First-principles data

Crystal  Space group  Method  Remark  Result
B4AsPN2  P-42m  DFT (PBEsol)  -  volume of the unit cell (Z = 1) 72.17 Å³
C7H4Cl2O  P21  SevenNet-l3i5+D3(BJ) (machine-learned potential)  doubtful: it relaxed to a cell whose proportions differ from the given one's by over 8%  conventional cell volume (28 atoms) 357.6 Å³
ordered CdTe0.5S0.5  I-42d  r2SCAN+rVV10  -  unit cell volume 470.9 Å³; number of atoms in the cell 16
GeSiO4  P63  PET-OMAD-S (machine-learned potential)  -  conventional cell volume 199.7 Å³; number of atoms in the cell 12
GeSeS  Pmmn  r2SCAN+rVV10  -  volume of the unit cell (6 atoms) 143.2 Å³
Ta4GeB  P4/mcc  r2SCAN meta-GGA  -  unit cell volume 181.6 Å³; number of atoms in the cell 12; volume per atom 15.13 Å³
calcium scandium gallium oxide CaScGaO4  R3m  r2SCAN meta-GGA  -  unit cell volume (hexagonal axes) 264.6 Å³; number of formula units Z 3; volume per atom 12.60 Å³
ZnRh2Se4  C2/m  DFT (PBEsol)  -  unit cell volume 264.0 Å³; number of atoms in the cell 14
MgSrBaS2I2  Cmcm  HSE06 hybrid DFT  -  unit cell volume (28 atoms) 864.0 Å³
FeCo4Ni4 intermetallic  I4/mmm  r2SCAN meta-GGA  -  unit-cell volume (Z = 2) 193.1 Å³
TcOsHf4Ba5KO18  P2/m  r2SCAN meta-GGA  -  conventional cell volume 418.2 Å³; number of formula units Z 1; volume per atom 13.94 Å³
strontium silver zinc germanide SrAgZnGe2  I-4m2  HSE06 hybrid DFT  -  unit cell volume (10 atoms) 210.9 Å³; volume per atom 21.09 Å³
Cs8In6Si7O26  P1  r2SCANh  -  unit cell volume 791.5 Å³; number of atoms in the cell 47
Ca2BrF2  P4/nmm  HSE06+D3  -  unit-cell volume (Z = 2) 199.1 Å³
Ga2C3N6  R-3c  DFT (PBEsol)  -  unit cell volume (hexagonal axes, Z = 6) 755.9 Å³
B20 MnSi  -  DFT (PBEsol)  -  cell volume V (8 atoms) 89.33 Å³
PbSn4GeS2Te4  Cm  PET-OMat-S (machine-learned potential)  -  unit cell volume 730.8 Å³; number of formula units Z 2
potassium dysprosium copper sulfide K2Dy4Cu4S9  C2/m  r2SCAN+rVV10  -  cell volume 789.3 Å³; number of formula units Z 2
iron tin silicide Fe4Sn5Si3  C2  DFT (PBEsol)  -  unit cell volume 440.4 Å³; number of formula units Z 2
V3Ni2Si  Fd-3m  r2SCAN meta-GGA  -  unit cell volume (96 atoms) 1194 Å³
Au3Ag2In intermetallic  P-6m2  optB88-vdW  -  conventional cell volume 114.3 Å³; number of atoms in the cell 6
perovskite TaKO3  -  r2SCANh  -  unit cell volume (Z = 1) 63.10 Å³; volume per atom 12.62 Å³
niobium palladium silicide Nb2PdSi2  P4/mbm  DFT (PBEsol)  -  volume of the conventional unit cell 149.1 Å³; number of formula units Z 2
actinium nitride AcN  P63mc  HSE06 hybrid DFT  -  unit cell volume 98.84 Å³; number of atoms in the cell 4
silver aluminum selenide AgAlSe2  P3m1  HSE06 hybrid DFT  -  unit cell volume 85.74 Å³; number of formula units Z 1
Bi  P63/mmc  MACE-MPA-0 (machine-learned potential)  -  volume of the conventional unit cell 63.33 Å³; number of atoms in the cell 2
lithium iron arsenide LiFeAs  Pnma  DFT (PBE)  -  volume of the unit cell (Z = 4) 172.8 Å³
mercury cobalt plutonium oxide HgCoPu2O8  Cmmm  r2SCAN+U  -  volume of the unit cell (24 atoms) 321.1 Å³
LiMgHgGa intermetallic  F-43m  r2SCAN meta-GGA  -  cell volume (16 atoms) 292.6 Å³; volume per atom 18.29 Å³
barium gold bismuth antimonide Ba4Au4BiSb3  P-43m  SG4  -  volume of the unit cell (Z = 1) 370.9 Å³; volume per atom 30.91 Å³
C3H3BrN2O3  P21/m  rVV10  -  volume of the unit cell 280.8 Å³; number of atoms in the cell 24
Cd2PdIn intermetallic  F-43m  WC  -  unit-cell volume (Z = 4) 298.1 Å³